* OsAsTe [#14]: DFT (r2SCAN) cell volume (12 atoms) 241.0 Å³, volume per atom 20.08 Å³
* NaAgF₂ [#156]: DFT (r2SCAN) unit cell volume (Z = 1) 56.20 Å³
* BiFeInTe₄ [#14]: r2SCAN+rVV10 volume of the conventional unit cell (28 atoms) 966.3 Å³
* anti-CdI2-type Ti2O [P-3m1]: DFT (PBEsol) unit cell volume (Z = 1) 35.72 Å³